Computed values

Compound; Symmetry; Theory; Result
BiCsO₂; C2/c, No. 15; r²SCAN+rVV10; cell volume V (16 atoms) 374.7 Å³
Ga3AlN4; P3m1; GFN1-xTB (tight binding); "cell volume V 102.5 Å³; number of formula units Z 1"
Nb₃Zn₂; I4/mmm, No. 139; HSE06 hybrid DFT; "unit cell volume 169.5 Å³; number of atoms in the cell 10"
dmitryivanovite (monocalcium aluminate); -; r2SCAN meta-GGA; volume of the conventional unit cell (Z = 8) 698.9 Å³
Cl₆CsIn₂Tl₃; C2/m, No. 12; r²SCAN+rVV10; "volume of the unit cell (Z = 2) 699.4 Å³; volume per atom 29.14 Å³"
Al₈Mn₄Nd; I4/mmm, No. 139; r2SCAN meta-GGA; unit-cell volume (26 atoms) 412.4 Å³
MnFeAu4Zn2; P4/mmm; GGA-PBEsol; unit cell volume (8 atoms) 121.2 Å³
GeSn₃; I-42d, No. 122; r2SCAN meta-GGA; unit cell volume (16 atoms) 510.9 Å³